Values from experiment

| formula | Sommerfeld coefficient [×10⁻⁴ k_B/K per atom], lab-measured |
|---|---|
| Al72.6Re17.4Si10 (1/1 approximant) | 0.31 |